First-principles data

DFT-r2SCAN run on KPt2F11 (Ibam) finished: cohesive energy with spin-orbit coupling = 3.18 eV/atom
r2SCAN+rVV10 run on C12H30N8O6Pt (P-1) finished: cohesive energy with spin-orbit coupling = 4.32 eV/atom
r2SCAN+rVV10 run on HfNaKCl6 (P-31c) finished: cohesive energy with spin-orbit coupling = 4.02 eV/atom
DFT-r2SCAN run on AlIrRuCr (F-43m) finished: cohesive energy with spin-orbit coupling = 5.48 eV/atom